Computed values

According to HSE06 with spin-orbit coupling, InBi3S6 in P21/m, #11 has a minimum direct gap minus fundamental gap from HSE06 with spin-orbit coupling of 0.00 eV and a decrease in the HSE06 bandgap on including SOC of 0.41 eV.